SrAl2Si2 [P-3m1], electrons by HSE06 + SOC -> thermoelectric power at 600 K and a carrier density of 1e+18 cm⁻³ -62 uV/K, thermoelectric power at 600 K and a carrier density of 1e+19 cm⁻³ -68 uV/K, thermoelectric power at 600 K and a carrier density of 1e+20 cm⁻³ -104 uV/K, thermoelectric power at 600 K and a carrier density of 1e+21 cm⁻³ -53 uV/K
Nb2Sr4O9 [P63/m, #176], electrons in the conduction band by r²SCAN + SOC -> thermoelectric power at 600 K and a carrier density of 1e+18 cm⁻³ -727 uV/K, thermoelectric power at 600 K and a carrier density of 1e+19 cm⁻³ -529 uV/K, thermoelectric power at 600 K and a carrier density of 1e+20 cm⁻³ -333 uV/K, thermoelectric power at 600 K and a carrier density of 1e+21 cm⁻³ -148 uV/K
GaCd2CuTe4 [I-42m, #121], p-type carriers by HSE06 + SOC -> thermoelectric power at 600 K and a carrier density of 1e+18 cm⁻³ 545 uV/K, thermoelectric power at 600 K and a carrier density of 1e+19 cm⁻³ 350 uV/K, thermoelectric power at 600 K and a carrier density of 1e+20 cm⁻³ 173 uV/K, thermoelectric power at 600 K and a carrier density of 1e+21 cm⁻³ 58 uV/K
BaSr2MgSi2O8 [P-3m1], electrons by HSE06 + SOC -> thermoelectric power at 600 K and a carrier density of 1e+18 cm⁻³ -470 uV/K, thermoelectric power at 600 K and a carrier density of 1e+19 cm⁻³ -275 uV/K, thermoelectric power at 600 K and a carrier density of 1e+20 cm⁻³ -108 uV/K
weberite-type TaLa3O7, p-type carriers by HSE06 + SOC -> thermoelectric power at 600 K and a carrier density of 1e+18 cm⁻³ 715 uV/K, thermoelectric power at 600 K and a carrier density of 1e+19 cm⁻³ 516 uV/K, thermoelectric power at 600 K and a carrier density of 1e+20 cm⁻³ 319 uV/K, thermoelectric power at 600 K and a carrier density of 1e+21 cm⁻³ 132 uV/K
CsCl-type rubidium bromide, electrons in the conduction band by HSE06 + SOC -> thermoelectric power at 600 K and a carrier density of 1e+18 cm⁻³ -436 uV/K, thermoelectric power at 600 K and a carrier density of 1e+19 cm⁻³ -243 uV/K, thermoelectric power at 600 K and a carrier density of 1e+20 cm⁻³ -86 uV/K
tetragonal AuCsBr3 perovskite [I4/mmm, #139], electrons in the conduction band by HSE06 + SOC -> thermoelectric power at 600 K and a carrier density of 1e+18 cm⁻³ -560 uV/K, thermoelectric power at 600 K and a carrier density of 1e+19 cm⁻³ -370 uV/K, thermoelectric power at 600 K and a carrier density of 1e+20 cm⁻³ -175 uV/K, thermoelectric power at 600 K and a carrier density of 1e+21 cm⁻³ -36 uV/K
PdZnTeO6 [P-31c, #163], electrons in the conduction band by HSE06 + SOC -> thermoelectric power at 600 K and a carrier density of 1e+18 cm⁻³ -754 uV/K, thermoelectric power at 600 K and a carrier density of 1e+19 cm⁻³ -556 uV/K, thermoelectric power at 600 K and a carrier density of 1e+20 cm⁻³ -358 uV/K, thermoelectric power at 600 K and a carrier density of 1e+21 cm⁻³ -169 uV/K
Lu2CaO4 [Fd-3m, #227], electrons in the conduction band by HSE06 + SOC -> thermoelectric power at 600 K and a carrier density of 1e+18 cm⁻³ -469 uV/K, thermoelectric power at 600 K and a carrier density of 1e+19 cm⁻³ -274 uV/K, thermoelectric power at 600 K and a carrier density of 1e+20 cm⁻³ -107 uV/K
Y2TeO6 [P212121, #19], p-type carriers by r²SCAN + SOC (remark: The holes are so heavy that they may hop rather than move in bands, which the calculation assumes) -> thermoelectric power at 600 K and a carrier density of 1e+18 cm⁻³ 840 uV/K, thermoelectric power at 600 K and a carrier density of 1e+19 cm⁻³ 641 uV/K, thermoelectric power at 600 K and a carrier density of 1e+20 cm⁻³ 443 uV/K, thermoelectric power at 600 K and a carrier density of 1e+21 cm⁻³ 242 uV/K
K3SiTe3 [C2/m, #12], p-type carriers by HSE06 + SOC -> thermoelectric power at 600 K and a carrier density of 1e+18 cm⁻³ 607 uV/K, thermoelectric power at 600 K and a carrier density of 1e+19 cm⁻³ 410 uV/K, thermoelectric power at 600 K and a carrier density of 1e+20 cm⁻³ 222 uV/K, thermoelectric power at 600 K and a carrier density of 1e+21 cm⁻³ 73 uV/K
Sr2LiSiO4F [P21/m, #11], electrons in the conduction band by HSE06 + SOC -> thermoelectric power at 600 K and a carrier density of 1e+18 cm⁻³ -486 uV/K, thermoelectric power at 600 K and a carrier density of 1e+19 cm⁻³ -291 uV/K, thermoelectric power at 600 K and a carrier density of 1e+20 cm⁻³ -119 uV/K
InB3O6 [C2], electrons by r²SCAN + SOC -> thermoelectric power at 600 K and a carrier density of 1e+18 cm⁻³ -521 uV/K, thermoelectric power at 600 K and a carrier density of 1e+19 cm⁻³ -325 uV/K, thermoelectric power at 600 K and a carrier density of 1e+20 cm⁻³ -145 uV/K
BeHg2Te3 [Cmc21, #36], electrons in the conduction band by HSE06 + SOC -> thermoelectric power at 600 K and a carrier density of 1e+18 cm⁻³ -287 uV/K, thermoelectric power at 600 K and a carrier density of 1e+19 cm⁻³ -133 uV/K, thermoelectric power at 600 K and a carrier density of 1e+20 cm⁻³ -87 uV/K
scandium(III) selenide [Fddd, #70], p-type carriers by r²SCAN + SOC (remark: The undoped crystal's own electrons and holes change the coefficient by 10 μV/K or more up to 10¹⁸ per cm³ at 900 K, and the second set's often at heavier doping and lower temperature too. Those values hang on the gap, and on giving electrons and holes the same relaxation time. r2SCAN usually makes a gap too narrow. HSE06 gives these bands a gap of 1.30 eV) -> thermoelectric power at 600 K and a carrier density of 1e+18 cm⁻³ 539 uV/K, thermoelectric power at 600 K and a carrier density of 1e+19 cm⁻³ 343 uV/K, thermoelectric power at 600 K and a carrier density of 1e+20 cm⁻³ 162 uV/K, thermoelectric power at 600 K and a carrier density of 1e+21 cm⁻³ 46 uV/K
α-MgCl2 [R-3m], electrons by HSE06 + SOC -> thermoelectric power at 600 K and a carrier density of 1e+18 cm⁻³ -457 uV/K, thermoelectric power at 600 K and a carrier density of 1e+19 cm⁻³ -263 uV/K, thermoelectric power at 600 K and a carrier density of 1e+20 cm⁻³ -99 uV/K
Na(CH4ON2)Cl·H2O [C2], electrons by r²SCAN + SOC -> thermoelectric power at 600 K and a carrier density of 1e+18 cm⁻³ -513 uV/K, thermoelectric power at 600 K and a carrier density of 1e+19 cm⁻³ -317 uV/K, thermoelectric power at 600 K and a carrier density of 1e+20 cm⁻³ -139 uV/K
In5Sr3 [Cmcm, #63], electrons in the conduction band by r²SCAN + SOC (remark: The undoped crystal's own electrons and holes change the coefficient by 10 μV/K or more up to 10²¹ per cm³ at 300 K, up to 10²¹ at 600 K and up to 10²¹ at 900 K, and the second set's often at heavier doping and lower temperature too. Those values, of which some even have their sign reversed, hang on the overlap, and on giving electrons and holes the same relaxation time. r2SCAN can close a real gap. HSE06 gives these bands no gap) -> thermoelectric power at 600 K and a carrier density of 1e+18 cm⁻³ 13 uV/K, thermoelectric power at 600 K and a carrier density of 1e+19 cm⁻³ 13 uV/K, thermoelectric power at 600 K and a carrier density of 1e+20 cm⁻³ 14 uV/K, thermoelectric power at 600 K and a carrier density of 1e+21 cm⁻³ 22 uV/K
Ti5CaO11 [Pnma, #62], p-type carriers by HSE06 (remark: The holes are so heavy that they may hop rather than move in bands, which the calculation assumes) -> thermoelectric power at 600 K and a carrier density of 1e+18 cm⁻³ 786 uV/K, thermoelectric power at 600 K and a carrier density of 1e+19 cm⁻³ 587 uV/K, thermoelectric power at 600 K and a carrier density of 1e+20 cm⁻³ 389 uV/K, thermoelectric power at 600 K and a carrier density of 1e+21 cm⁻³ 188 uV/K
CuRb3O2 [P21/c, #14], electrons in the conduction band by r²SCAN + SOC -> thermoelectric power at 600 K and a carrier density of 1e+18 cm⁻³ -548 uV/K, thermoelectric power at 600 K and a carrier density of 1e+19 cm⁻³ -352 uV/K, thermoelectric power at 600 K and a carrier density of 1e+20 cm⁻³ -168 uV/K, thermoelectric power at 600 K and a carrier density of 1e+21 cm⁻³ -35 uV/K
RhLaCa3O6 [R-3c, #167], p-type carriers by HSE06 + SOC -> thermoelectric power at 600 K and a carrier density of 1e+18 cm⁻³ 772 uV/K, thermoelectric power at 600 K and a carrier density of 1e+19 cm⁻³ 573 uV/K, thermoelectric power at 600 K and a carrier density of 1e+20 cm⁻³ 375 uV/K, thermoelectric power at 600 K and a carrier density of 1e+21 cm⁻³ 177 uV/K
Li2AlO(BO3) [P21/c], electrons by HSE06 + SOC -> thermoelectric power at 600 K and a carrier density of 1e+18 cm⁻³ -512 uV/K, thermoelectric power at 600 K and a carrier density of 1e+19 cm⁻³ -316 uV/K, thermoelectric power at 600 K and a carrier density of 1e+20 cm⁻³ -138 uV/K
YTlS2 [R-3m, #166], electrons in the conduction band by HSE06 + SOC -> thermoelectric power at 600 K and a carrier density of 1e+18 cm⁻³ -675 uV/K, thermoelectric power at 600 K and a carrier density of 1e+19 cm⁻³ -477 uV/K, thermoelectric power at 600 K and a carrier density of 1e+20 cm⁻³ -281 uV/K, thermoelectric power at 600 K and a carrier density of 1e+21 cm⁻³ -108 uV/K
MoBa3O6 [R-3, #148], p-type carriers by r²SCAN + SOC (remark: The holes are so heavy that they may hop rather than move in bands, which the calculation assumes) -> thermoelectric power at 600 K and a carrier density of 1e+18 cm⁻³ 844 uV/K, thermoelectric power at 600 K and a carrier density of 1e+19 cm⁻³ 646 uV/K, thermoelectric power at 600 K and a carrier density of 1e+20 cm⁻³ 448 uV/K, thermoelectric power at 600 K and a carrier density of 1e+21 cm⁻³ 251 uV/K